Fe14GaGe (P4/mmm)
functional: DFT-r2SCAN
total spin moment: 37.23 μB/formula unit